compound  symmetry  functional  Ni 3d PDOS at EF (states/eV/Ni atom)  Sn 5s PDOS at EF (states/eV/Sn atom)  Sn 5p PDOS at EF (states/eV/Sn atom)
Mg2Ni3Sn3  P63/mcm  r2SCAN  0.41  0.11  0.36